Computed values

tetragonal perovskite KNbO$_3$ was studied in CHGNet 0.3.0+D3(BJ) (machine-learned potential), where its unit-cell volume equals 66.69 Å³ and its number of atoms in the cell equals 5. Ge$_2$Ga$_2$Se$_5$ in #164 was studied in rev-vdW-DF2, where its volume of the conventional unit cell (Z = 1) equals 199.9 Å³. Within SevenNet-l3i5 (machine-learned potential), InAsS$_3$Se in #1 is found to have a unit-cell volume of 173.1 Å³ and a number of formula units Z of 1. BeTe in F-43m was studied in PET-MAD-S 1.6 (machine-learned potential), where its cell volume V (8 atoms) equals 181.3 Å³. Within optB86b-vdW, La2GaAl4Si in Amm2 is found to have a unit cell volume of 340.8 Å³ and a number of formula units Z of 2. NaCu$_3$TiSe$_4$ in #113 was studied in HSE, where its conventional cell volume equals 410.6 Å³ and its number of atoms in the cell equals 18. Within GGA-PBEsol, Cs$_2$LiVI$_6$ in #164 is found to have a unit cell volume (Z = 1) of 372.3 Å³. ZnGaF$_5$ in #2 was studied in r²SCAN, where its cell volume (Z = 2) equals 158.2 Å³. LuMn$_6$Al$_6$ in #44 was studied in r²SCAN, where its unit cell volume equals 398.3 Å³ and its number of formula units Z equals 2. FrLi$_3$S$_2$ in #164 was studied in r2SCAN+SOC, where its unit-cell volume (6 atoms) equals 201.4 Å³. Pt$_2$HfO$_6$ in #12 was studied in HSE, where its unit cell volume (Z = 6) equals 747.9 Å³ and its volume per atom equals 13.85 Å³. SrRh2P2 in I4/mmm was studied in PET-OMAD-S (machine-learned potential), where its unit cell volume (Z = 2) equals 179.1 Å³. Within mBEEF, CsInBr$_2$ in #166 is found to have a volume of the unit cell (hexagonal axes) of 531.1 Å³, a number of formula units Z of 3 and a volume per atom of 44.26 Å³. Within PET-OMAD-S+D3(BJ) (machine-learned potential), CuPt-ordered In$_2$PAs is found to have a cell volume V (hexagonal axes) of 312.0 Å³ and a number of formula units Z of 3. Within r²SCAN, L12 Zr$_3$In is found to have a volume of the conventional unit cell of 89.04 Å³ and a number of formula units Z of 1. Ni$_5$Cu$_4$ in #139 was studied in r²SCAN (remark: doubtful), where its cell volume V (Z = 2) equals 195.7 Å³. Within HSE12s, BaMgRh$_2$N$_2$ in #123 is found to have a cell volume V of 108.8 Å³ and a number of atoms in the cell of 6. Sn3Si5 in P3m1 was studied in GGA-PBE, where its unit cell volume equals 204.9 Å³ and its number of atoms in the cell equals 8. V$_8$Ga$_4$BC$_3$ in #160 was studied in PET-MAD-S 1.6 (machine-learned potential), where its volume of the conventional unit cell (hexagonal axes, Z = 3) equals 573.0 Å³. Within HISS, Ca$_2$Li$_2$SeTeF$_2$ in #99 is found to have a conventional cell volume of 147.9 Å³ and a number of formula units Z of 1. Within MACE-MPA-0 (machine-learned potential), SbBPAs in #160 is found to have a conventional cell volume (hexagonal axes, 12 atoms) of 245.0 Å³. FeMo$_5$Co in #38 was studied in EAM (force field), where its unit cell volume (28 atoms) equals 409.1 Å³ and its volume per atom equals 14.61 Å³. Within GGA-PBEsol, TaMo$_5$W$_3$ in #44 is found to have a cell volume V of 281.4 Å³ and a number of atoms in the cell of 18. YCuSTe in P21/c was studied in HSE, where its unit cell volume (16 atoms) equals 346.2 Å³.